Simulation summary

We ran r2SCAN on TaGe [P213] and found that its bulk modulus B is 188 GPa.
We ran r²SCAN+rVV10 on MgHg3S4 [P-43m] and found that its bulk modulus B is 61 GPa.
When Ti₅WCo₄ [P4/mmm] is calculated with r2SCAN, the bulk modulus B is 166 GPa.
We ran r²SCAN+U on EuCo₂(AsO₄)₂ [R3̄] and found that its bulk modulus B is 76 GPa.
We ran r²SCAN+rVV10 on InS [P63/mmc] and found that its bulk modulus B is 32 GPa.
We ran PET-OMat-S+D3(BJ) (machine-learned potential) on Zn₂SnGeN₄ [Pc] and found that its bulk modulus B is 154 GPa.
We ran r2SCAN on niobium iron antimonide [Pnma] and found that its bulk modulus B is 130 GPa.
When SrBiO3 [C2/m] is calculated with r2SCAN, the bulk modulus B is 122 GPa.
We ran r2SCAN on Sr₂YAgS₄ [P2/m] and found that its bulk modulus B is 62 GPa.
We ran LDA on zinc-blende cadmium(II) selenide [F4̄3m] and found that its bulk modulus B is 58 GPa. When CdSe (wurtzite, P63mc) is measured, the bulk modulus is 53.7 GPa.
When Pt₃AuSi₆ [R3̄m] is calculated with MACE-MPA-0 (machine-learned potential), the bulk modulus B is 128 GPa.
When HfTiN2O [I4mm] is calculated with PBEsol, the bulk modulus B is 170 GPa.
When CaZrPd2 [P4/mmm] is calculated with r2SCAN, the bulk modulus B is 83 GPa.
When Fe2Pd7 [P-62m] is calculated with PET-OMat-S (machine-learned potential), the bulk modulus B is 148 GPa.
We ran PBEsol on Mg₂HgZnTeS₃ [Cm] and found that its bulk modulus B is 55 GPa.
We ran r2SCAN on YMn₄P₂ [P4₂/mnm] and found that its bulk modulus B is 88 GPa.
We ran r2SCAN on Ca₃Cu₂Ge₃ [Cmcm] and found that its bulk modulus B is 65 GPa.
When Ba₂ScAsO₆ [Fm3̄m] is calculated with PET-OMat-S (machine-learned potential), the bulk modulus B is 143 GPa.
When Na₃IrH₆ [Pnma] is calculated with r2SCAN, the bulk modulus B is 32 GPa.
When HfSnSe₄ [P2/c] is calculated with r²SCAN+rVV10, the bulk modulus B is 31 GPa.
We ran r2SCAN on V₄Si₂N [Pbam] and found that its bulk modulus B is 211 GPa.
When CrPt₇ [I4/mmm] is calculated with MACE-MPA-0 (machine-learned potential), the bulk modulus B is 250 GPa.
When MgIn₂Se₂Te₂ [C2] is calculated with HSE06, the bulk modulus B is 26 GPa.
We ran LDA on ZrHfZn [I4mm] and found that its bulk modulus B is 120 GPa.